[r²SCAN] Hf₆InSb₂ (P6̄2m, hexagonal): field gradient Vzz (In) = -11.6 ×10²¹ V/m², field gradient's asymmetry (In) = 0.00, quadrupole coupling size (In) = 217 MHz, highest NQR line (In) = 36.2 MHz, field gradient Vzz (Sb) = 3.97 ×10²¹ V/m², field gradient's asymmetry (Sb) = 0.00
[r2SCAN+rVV10] KP15 (P-1): field gradient Vzz (K) = -1.64 ×10²¹ V/m², field gradient's asymmetry (K) = 0.19, quadrupole coupling size (K) = 2.39 MHz, highest NQR line (K) = 1.20 MHz
[r²SCAN] DyCuGe (P6₃mc, hexagonal): field gradient Vzz (Cu) = 5.32 ×10²¹ V/m², field gradient's asymmetry (Cu) = 0.00, quadrupole coupling size (Cu) = 28.3 MHz, highest NQR line (Cu) = 14.1 MHz, field gradient Vzz (Ge) = 2.78 ×10²¹ V/m², field gradient's asymmetry (Ge) = 0.00
[r2SCAN+rVV10] In2SnSe4 (P-42m): field gradient Vzz (Se) = -19.6 ×10²¹ V/m², field gradient's asymmetry (Se) = 0.30